{"compound": "Li3BN2", "space_group": "P21/c", "lab value": "density 1.74 g/cm³ (β, monoclinic, experimental density)", "method": "DFT (r2SCAN)", "E_hull [meV/atom]": 0.0, "cohesive energy (E_coh) [eV per atom]": 4.38, "density ρ [g/cc]": 1.78}
{"compound": "monoclinic PdC10N2H10Cl4", "space_group": "#12", "method": "r2SCAN+rVV10", "E_hull [meV/atom]": 180, "cohesive energy (E_coh) [eV per atom]": 4.68, "density ρ [g/cc]": 2.22}
{"compound": "rhombohedral Rb2KSnF6", "space_group": "#166", "method": "DFT (r2SCAN)", "E_hull [meV/atom]": 84, "cohesive energy (E_coh) [eV per atom]": 3.90, "density ρ [g/cc]": 3.49, "SOC-corrected formation energy [eV per atom]": -2.812}
{"compound": "tetragonal Ba5Y8Mn4O21", "space_group": "#87", "method": "r2SCAN+U", "E_hull [meV/atom]": 0.0, "density ρ [g/cc]": 5.86}